DFT results

Q: What does r²SCAN give for CaHf15O31 [P1]?
A: The cell volume V (Z = 1) is 539.6 Å³ and the volume per atom is 11.48 Å³.